tetragonal Na₂S₄W [No. 121] was studied in r²SCAN+rVV10, where its total magnetic moment per atom equals 0.0 μ_B/atom.

tetragonal Fe₂MnP [No. 82] was studied in DFT-PBE, where its atomic volume equals 11 A^3/atom.